{"formula": "VNi3/GaN(0001) interface", "xc": "r²SCAN with HSE06 band edges", "remark": "this method failed its lab check", "Ec − EF at the interface [eV]": 0.74, "EF − Ev at the interface [eV]": 2.41}